Simulation summary

| compound | space group | method | result |
|---|---|---|---|
| Cu2HfIn | Fm-3m | DFT (r2SCAN) | volume of the conventional unit cell (Z = 4) 256.0 Å³; volume per atom 16.00 Å³ |
| HfZrTi2V2Ru2 | P-4m2 | HSEsol | conventional cell volume 129.1 Å³; number of formula units Z 1 |